Simulation summary

[WC] trigonal SiGe in P-3m1, -1.5% biaxial strain parallel to (0001): elastic strain energy = 6.307 meV atom⁻¹, mean in-plane normal stress in the tension-positive convention = -3.205 GPa
[GFN1-xTB (tight binding)] orthorhombic PtIr7 in Fmm2, uniaxially strained by +3% along [001], zero transverse strain: elastic strain energy = 13.27 meV atom⁻¹, uniaxial stress (+ tensile, − compressive) = 7.805 GPa
[LDA] triclinic KCsSb2SSe3 in P1, -2.25% biaxial strain parallel to (001), zero out-of-plane strain: elastic strain energy = 3.369 meV atom⁻¹, mean in-plane normal stress in the tension-positive convention = -0.790 GPa
[PBEsol] SiSn in P-3m1, +2% uniaxial strain along [11-20], other dimensions held: elastic strain energy = 3.712 meV atom⁻¹, uniaxial stress (+ tensile, − compressive) = 2.122 GPa